| Formula | Symmetry | Theory | Ratio of absorption cross-section to particle volume for a small sphere suspended in water at wavelengths of 400 to 700 nm [μm²/μm³] | Ratio of absorption cross-section to particle volume for a small sphere suspended in water at wavelengths of 700 to 1350 nm [μm²/μm³] |
|---|---|---|---|---|
| Sn₂CuRhLa | P2₁/m | r2SCAN | 22 | 6.8 |
| Al₂ScY₂ | P4/mbm | r2SCAN | 27 | 5.8 |
| PdCu₂Ge | Fmmm | r2SCAN | 23 | 3.9 |
| Pt₂Rh₅Cr | I4/mmm | r2SCAN | 7.8 | 2.0 |
| PtPd₂Mg₃ | P3̄m1 | r2SCAN | 27 | 3.5 |
| IrRuY₄ | P2₁/c | r2SCAN | 16 | 5.2 |
| Ga₂InRh₂ | P4/mbm | r2SCAN | 15 | 5.9 |
| ScHfRh2 | Fm-3m | r2SCAN | 20 | 8.7 |